DFT results

Calculations on Mg3CdZn4Se8 (magnesium cadmium zinc selenide) (P3m1) with DFT-r2SCAN yield a unit-cell volume (16 atoms) of 396.4 Å³.
With r2SCAN+rVV10, we obtain for GaP2N3 (Cmcm) a unit cell volume of 265.0 Å³ and a number of atoms in the cell of 24.